First-principles data

We ran r²SCAN on PbGe₂₄Si₁₁O₇₂ (P1) and found that its unit-cell volume (Z = 1) is 1637 Å³ and its volume per atom is 15.16 Å³.

When AcPt4Bi (F-43m) is calculated with r2SCAN+rVV10, the unit cell volume (24 atoms) is 478.6 Å³.

We ran SCAN on In (Pm-3m) and found that its unit cell volume is 27.30 Å³ and its number of atoms in the cell is 1.

When W₄Ni₂C (Fd-3m) is calculated with r²SCAN, the unit cell volume is 1420 Å³ and the number of formula units Z is 16.

We ran r²SCAN on BaMg₁₂Au₆ (R-3m) and found that its cell volume V (hexagonal axes) is 1277 Å³ and its number of atoms in the cell is 57.

When CaAg₂F₈ (P4/mcc) is calculated with r²SCAN, the unit cell volume is 330.4 Å³ and the number of atoms in the cell is 22.

When MgGa4O7 (C2/c) is calculated with GFN1-xTB (tight binding), the cell volume (48 atoms) is 636.3 Å³.

When Ti6O (P-31c) is calculated with r²SCAN, the volume of the unit cell is 212.9 Å³, the number of formula units Z is 2 and the volume per atom is 15.21 Å³.

We ran r²SCAN on ordered Ga₀.₅Al₀.₅P₀.₅As₀.₅ (R3m) and found that its unit cell volume (hexagonal axes) is 258.7 Å³ and its number of atoms in the cell is 12.

When AgZnH₃ (Pm-3m) is calculated with PBE, the unit-cell volume (Z = 1) is 49.03 Å³ and the volume per atom is 9.805 Å³.

We ran PBE on ZrO2 (P42/nmc) and found that its unit-cell volume is 69.10 Å³, its number of formula units Z is 2 and its volume per atom is 11.52 Å³.

We ran PET-OMAD-S (machine-learned potential) on Sc₁₀SbAs₇Se₂ (Pm) and found that its cell volume (Z = 1) is 405.7 Å³ and its volume per atom is 20.29 Å³.

When FeCoPt₄Ni₄ (P4mm) is calculated with r²SCAN, the conventional cell volume (Z = 1) is 128.1 Å³.

We ran rev-vdW-DF2 on Ta₆RhS₂ (I4/mmm) and found that its unit cell volume is 304.6 Å³ and its number of formula units Z is 2.

We ran PBEsol on ordered Ba₀.₅Sr₀.₅TiO₃ (Imm2) and found that its volume of the unit cell is 246.0 Å³, its number of atoms in the cell is 20 and its volume per atom is 12.30 Å³.

When BiO(IO₃) (Pca2₁) is calculated with vdW-DF2, the volume of the unit cell is 394.3 Å³ and the number of atoms in the cell is 24.

When CdSn₂GeO₄ (Cm) is calculated with rev-vdW-DF2, the unit cell volume is 254.9 Å³, the number of formula units Z is 2 and the volume per atom is 15.93 Å³.

When Li₃Tl₂Br₅ (C2/m) is calculated with r²SCAN, the conventional cell volume is 556.4 Å³ and the number of formula units Z is 2.

When HfZr₃Ti₄Ge₄ (Amm2) is calculated with r²SCAN, the conventional cell volume is 431.5 Å³ and the number of formula units Z is 2.

When Li₂WO₄ (R-3) is calculated with SCAN, the cell volume V (hexagonal axes, Z = 18) is 1687 Å³ and the volume per atom is 13.39 Å³.

We ran EAM (force field) on ZrMoNi₆ (Pmm2) and found that its conventional cell volume is 97.76 Å³ and its number of atoms in the cell is 8.

We ran r2SCAN+D3(BJ) on B₇N₄P₃ (Cm) and found that its cell volume V is 328.7 Å³ and its number of formula units Z is 2.

When In₂AlSb₃ (P3m1) is calculated with PET-OMat-S (machine-learned potential), the unit cell volume (Z = 1) is 206.0 Å³ and the volume per atom is 34.33 Å³.

When SrCeMoN₄ (P2₁/m) is calculated with r²SCAN, the unit cell volume is 239.0 Å³, the number of formula units Z is 2 and the volume per atom is 17.07 Å³.